First-principles data

We ran r2SCAN+U on CoLa3O7 [Cmcm] and found that its ΔE_hull is 124 meV atom⁻¹, its electronic DOS g(E_F) is 0.20 per eV per atom, its band value of the electronic specific heat coefficient is 5.2 mJ/(mol K²) and its ρ_calc is 6.37 g/cc.
We ran r²SCAN on iron monoaluminide (FeAl) [P21/m] and found that its ΔE_hull is 24 meV atom⁻¹, its cohesive energy per atom is 4.35 eV atom⁻¹, its electronic DOS g(E_F) is 0.53 per eV per atom, its band value of the electronic specific heat coefficient is 2.50 mJ/(mol K²) and its ρ_calc is 5.41 g/cc. In the lab, FeAl (Pm-3m) shows a density of 5.56 g/cm³.
When CrMo4W5 [P4/mmm] is calculated with r²SCAN, the ΔE_hull is 50 meV atom⁻¹, the cohesive energy per atom is 6.54 eV atom⁻¹, the electronic DOS g(E_F) is 0.52 per eV per atom, the band value of the electronic specific heat coefficient is 12.3 mJ/(mol K²), the ρ_calc is 14.65 g/cc and the E_form (SOC) is 0.052 eV atom⁻¹.
When Zr3LaN4 [P63/mmc] is calculated with r²SCAN, the ΔE_hull is 21 meV atom⁻¹, the cohesive energy per atom is 6.85 eV atom⁻¹, the electronic DOS g(E_F) is 0.31 per eV per atom, the band value of the electronic specific heat coefficient is 5.76 mJ/(mol K²) and the ρ_calc is 7.34 g/cc.
We ran r²SCAN on Fe9Zr2La [R-3m] and found that its ΔE_hull is 63 meV atom⁻¹, its cohesive energy per atom is 4.82 eV atom⁻¹, its electronic DOS g(E_F) is 0.56 per eV per atom, its band value of the electronic specific heat coefficient is 15.8 mJ/(mol K²) and its ρ_calc is 7.54 g/cc.
When CoTa2Ti2 [I4/mmm] is calculated with r²SCAN, the ΔE_hull is 82 meV atom⁻¹, the cohesive energy per atom is 6.09 eV atom⁻¹, the electronic DOS g(E_F) is 1.04 per eV per atom, the band value of the electronic specific heat coefficient is 12.30 mJ/(mol K²), the ρ_calc is 10.74 g/cc and the E_form (SOC) is -0.092 eV atom⁻¹.
We ran r²SCAN on MnRh12Pt3 [P4/mmm] and found that its ΔE_hull is 61 meV atom⁻¹, its cohesive energy per atom is 5.41 eV atom⁻¹, its electronic DOS g(E_F) is 1.32 per eV per atom, its band value of the electronic specific heat coefficient is 49.8 mJ/(mol K²), its ρ_calc is 13.89 g/cc and its E_form (SOC) is -0.074 eV atom⁻¹.
When In2Ni15La2 [R-3m] is calculated with r²SCAN, the ΔE_hull is 83 meV atom⁻¹, the cohesive energy per atom is 4.45 eV atom⁻¹, the electronic DOS g(E_F) is 0.83 per eV per atom, the band value of the electronic specific heat coefficient is 37.0 mJ/(mol K²) and the ρ_calc is 8.86 g/cc.
We ran r²SCAN on Ca2Sr2Ba3 [C2/m] and found that its ΔE_hull is 16 meV atom⁻¹, its cohesive energy per atom is 1.98 eV atom⁻¹, its electronic DOS g(E_F) is 0.33 per eV per atom, its band value of the electronic specific heat coefficient is 5.53 mJ/(mol K²) and its ρ_calc is 2.77 g/cc.
When Y6CP2Se3 [C2/m] is calculated with r²SCAN, the ΔE_hull is 7 meV atom⁻¹, the cohesive energy per atom is 5.72 eV atom⁻¹, the electronic DOS g(E_F) is 0.30 per eV per atom, the band value of the electronic specific heat coefficient is 8.6 mJ/(mol K²) and the ρ_calc is 5.21 g/cc.
When Nb4Eu5O15 [P-3m1] is calculated with r²SCAN, the ΔE_hull is 16 meV atom⁻¹, the cohesive energy per atom is 6.48 eV atom⁻¹, the electronic DOS g(E_F) is 0.42 per eV per atom, the band value of the electronic specific heat coefficient is 23.8 mJ/(mol K²) and the ρ_calc is 7.24 g/cc.
When Zn8CuIr2 [Immm] is calculated with r²SCAN, the ΔE_hull is 82 meV atom⁻¹, the cohesive energy per atom is 2.88 eV atom⁻¹, the electronic DOS g(E_F) is 0.33 per eV per atom, the band value of the electronic specific heat coefficient is 8.6 mJ/(mol K²), the ρ_calc is 10.38 g/cc and the E_form (SOC) is -0.148 eV atom⁻¹.
When In5CuRh6 [Cmmm] is calculated with r²SCAN, the ΔE_hull is 0.0 meV atom⁻¹, the cohesive energy per atom is 4.49 eV atom⁻¹, the electronic DOS g(E_F) is 0.21 per eV per atom, the band value of the electronic specific heat coefficient is 5.9 mJ/(mol K²) and the ρ_calc is 10.98 g/cc.
We ran r²SCAN on Al3Pd3Mg [R-3m] and found that its ΔE_hull is 110 meV atom⁻¹, its cohesive energy per atom is 4.25 eV atom⁻¹, its electronic DOS g(E_F) is 0.41 per eV per atom, its band value of the electronic specific heat coefficient is 6.79 mJ/(mol K²) and its ρ_calc is 6.27 g/cc.
When AlZn4Cu5 [P4/mmm] is calculated with r²SCAN, the ΔE_hull is 20 meV atom⁻¹, the cohesive energy per atom is 3.03 eV atom⁻¹, the electronic DOS g(E_F) is 0.22 per eV per atom, the band value of the electronic specific heat coefficient is 5.2 mJ/(mol K²) and the ρ_calc is 8.04 g/cc.
When RuLa4N [C2/m] is calculated with r2SCAN+rVV10, the ΔE_hull is 94 meV atom⁻¹, the cohesive energy per atom is 5.34 eV atom⁻¹, the electronic DOS g(E_F) is 0.67 per eV per atom, the band value of the electronic specific heat coefficient is 9.48 mJ/(mol K²) and the ρ_calc is 6.38 g/cc.
When Au2CuCa8 [Cm] is calculated with r²SCAN, the ΔE_hull is 89 meV atom⁻¹, the cohesive energy per atom is 2.79 eV atom⁻¹, the electronic DOS g(E_F) is 0.80 per eV per atom, the band value of the electronic specific heat coefficient is 20.7 mJ/(mol K²), the ρ_calc is 3.62 g/cc and the E_form (SOC) is -0.308 eV atom⁻¹.
When GaIr2Y2 [Immm] is calculated with r²SCAN, the ΔE_hull is 0.0 meV atom⁻¹, the cohesive energy per atom is 6.01 eV atom⁻¹, the electronic DOS g(E_F) is 0.50 per eV per atom, the band value of the electronic specific heat coefficient is 5.90 mJ/(mol K²), the ρ_calc is 10.44 g/cc and the E_form (SOC) is -0.929 eV atom⁻¹.
When Y2Ru3Al [R-3m] is calculated with r²SCAN, the ΔE_hull is 0.0 meV atom⁻¹, the cohesive energy per atom is 5.59 eV atom⁻¹, the electronic DOS g(E_F) is 0.60 per eV per atom, the band value of the electronic specific heat coefficient is 8.46 mJ/(mol K²) and the ρ_calc is 7.81 g/cc.
When GaAuV4N2 [P-6m2] is calculated with r²SCAN, the ΔE_hull is 74 meV atom⁻¹, the cohesive energy per atom is 5.12 eV atom⁻¹, the electronic DOS g(E_F) is 0.50 per eV per atom, the band value of the electronic specific heat coefficient is 9.52 mJ/(mol K²), the ρ_calc is 8.58 g/cc and the E_form (SOC) is -0.808 eV atom⁻¹.
We ran r²SCAN on Ba3Au3In8 [C2/m] and found that its ΔE_hull is 90 meV atom⁻¹, its cohesive energy per atom is 3.08 eV atom⁻¹, its electronic DOS g(E_F) is 0.47 per eV per atom, its band value of the electronic specific heat coefficient is 15.5 mJ/(mol K²), its ρ_calc is 8.38 g/cc and its E_form (SOC) is -0.546 eV atom⁻¹.
When LaBaB12 [Fm-3m] is calculated with r²SCAN, the ΔE_hull is 1 meV atom⁻¹, the cohesive energy per atom is 6.30 eV atom⁻¹, the electronic DOS g(E_F) is 0.07 per eV per atom, the band value of the electronic specific heat coefficient is 2.4 mJ/(mol K²) and the ρ_calc is 4.54 g/cc.
We ran r²SCAN on TiPd6Au5 [Cmmm] and found that its ΔE_hull is 0.0 meV atom⁻¹, its cohesive energy per atom is 4.17 eV atom⁻¹, its electronic DOS g(E_F) is 0.39 per eV per atom, its band value of the electronic specific heat coefficient is 11.2 mJ/(mol K²), its ρ_calc is 14.52 g/cc and its E_form (SOC) is -0.316 eV atom⁻¹.
We ran r2SCAN+rVV10 on ReLi2KBr8 [P-1] and found that its ΔE_hull is 63 meV atom⁻¹, its cohesive energy per atom is 3.05 eV atom⁻¹, its electronic DOS g(E_F) is 0.04 per eV per atom, its band value of the electronic specific heat coefficient is 1.1 mJ/(mol K²), its ρ_calc is 4.35 g/cc and its E_form (SOC) is -1.044 eV atom⁻¹.
We ran r²SCAN on L12 Ni3Cr [Pm-3m] and found that its ΔE_hull is 22 meV atom⁻¹, its cohesive energy per atom is 4.34 eV atom⁻¹, its electronic DOS g(E_F) is 1.03 per eV per atom, its band value of the electronic specific heat coefficient is 9.76 mJ/(mol K²) and its ρ_calc is 8.62 g/cc.
We ran r²SCAN on Ga5AgRu4 [P4/mmm] and found that its ΔE_hull is 74 meV atom⁻¹, its cohesive energy per atom is 4.48 eV atom⁻¹, its electronic DOS g(E_F) is 0.63 per eV per atom, its band value of the electronic specific heat coefficient is 14.8 mJ/(mol K²) and its ρ_calc is 10.16 g/cc.
When RhTaTi3 [C2/m] is calculated with r²SCAN, the ΔE_hull is 51 meV atom⁻¹, the cohesive energy per atom is 5.84 eV atom⁻¹, the electronic DOS g(E_F) is 1.04 per eV per atom, the band value of the electronic specific heat coefficient is 12.30 mJ/(mol K²), the ρ_calc is 8.78 g/cc and the E_form (SOC) is -0.355 eV atom⁻¹.
We ran r²SCAN on Ir6FeTi [P4/mmm] and found that its ΔE_hull is 19 meV atom⁻¹, its cohesive energy per atom is 6.94 eV atom⁻¹, its electronic DOS g(E_F) is 0.73 per eV per atom, its band value of the electronic specific heat coefficient is 13.76 mJ/(mol K²), its ρ_calc is 18.56 g/cc and its E_form (SOC) is -0.431 eV atom⁻¹.
When Ir5Rh4Cr4 [I4/m] is calculated with r²SCAN, the ΔE_hull is 20 meV atom⁻¹, the cohesive energy per atom is 5.68 eV atom⁻¹, the electronic DOS g(E_F) is 0.71 per eV per atom, the band value of the electronic specific heat coefficient is 21.8 mJ/(mol K²), the ρ_calc is 14.74 g/cc and the E_form (SOC) is -0.192 eV atom⁻¹.
When SrLa3Pd8 [R3m] is calculated with r²SCAN, the ΔE_hull is 36 meV atom⁻¹, the cohesive energy per atom is 4.64 eV atom⁻¹, the electronic DOS g(E_F) is 0.45 per eV per atom, the band value of the electronic specific heat coefficient is 12.7 mJ/(mol K²) and the ρ_calc is 9.37 g/cc.
When Sn3AuCa4 [Pmm2] is calculated with r²SCAN, the ΔE_hull is 52 meV atom⁻¹, the cohesive energy per atom is 3.42 eV atom⁻¹, the electronic DOS g(E_F) is 0.58 per eV per atom, the band value of the electronic specific heat coefficient is 10.96 mJ/(mol K²), the ρ_calc is 5.05 g/cc and the E_form (SOC) is -0.734 eV atom⁻¹.
When Pt2B [Fddd] is calculated with r²SCAN, the ΔE_hull is 16 meV atom⁻¹, the cohesive energy per atom is 6.12 eV atom⁻¹, the electronic DOS g(E_F) is 0.26 per eV per atom, the band value of the electronic specific heat coefficient is 1.86 mJ/(mol K²), the ρ_calc is 16.93 g/cc and the E_form (SOC) is -0.238 eV atom⁻¹.